Ba₃Pd₆In₅ (Immm)
functional: linear response in r2SCAN
electron-phonon interaction constant λ: 0.55